Simulation summary

Zr2Ba3Te7 (I4/mmm) / SevenNet-l3i5 (machine-learned potential) / cell volume V 894.6 Å³ / number of atoms in the cell 24 / volume per atom 37.28 Å³
Ni4PtFe3 (Pmmm) / PBEsol / cell volume V 91.48 Å³ / number of formula units Z 1 / volume per atom 11.44 Å³
Cr2F5 (C2/c) / MACE-MPA-0 (machine-learned potential) / cell volume V (28 atoms) 377.9 Å³
CdSe (P42/mnm) / Stillinger-Weber (force field) / cell volume V (Z = 4) 241.0 Å³ / volume per atom 30.13 Å³
Sc4ZnC2Pb (P-6m2) / r²SCAN / cell volume V 144.4 Å³ / number of atoms in the cell 8
CdZn3Pt2Pd6 (I4mm) / r²SCAN / cell volume V (24 atoms) 354.8 Å³
InCd2AgSe4 (I-42m) / HSE06 / cell volume V 457.8 Å³ / number of atoms in the cell 16
A15 AuZr3 (Pm-3n) / r²SCAN / cell volume V (Z = 2) 167.3 Å³
Zn3CdSTe3 (Cm) / r²SCAN / cell volume V 440.9 Å³ / number of atoms in the cell 16
PtTa4C4Sn (P3m1) / PBEsol / cell volume V (10 atoms) 155.6 Å³
SnGa4Ba2Ge3 (P-4m2) / r²SCAN / cell volume V 241.0 Å³ / number of atoms in the cell 10
Ga2Al2In3P2As5 (Cm) / PBEsol / cell volume V (28 atoms) 677.0 Å³
Ru4Tc4WTi4Sc3 (Fm-3m) / r²SCAN / cell volume V 1949 Å³ / number of formula units Z 8 / volume per atom 15.23 Å³
Bi2O2S (Pnnm) / PBEsol / cell volume V 173.8 Å³ / number of atoms in the cell 10
PuCa2NaF8 (I4/mmm) / r2SCAN+U / cell volume V 333.6 Å³ / number of atoms in the cell 24
V8WMn3 (P-4m2) / r²SCAN (remark: doubtful) / cell volume V (12 atoms) 166.2 Å³